Simulation summary

compound & method & remark & mean Born effective charge of hafnium [e] & mean Born effective charge of lanthanum [e] & mean Born effective charge of oxygen [e] & mean Born effective charge of titanium [e] \\
\hline
glassy HfO2-La2O3-TiO2 (17.7 mol% TiO2 and 10.5 mol% La2O3, balance HfO2) & r2SCAN+rVV10 & a learned potential made the glass & 4.98 & 4.34 & -2.50 & 4.46 \\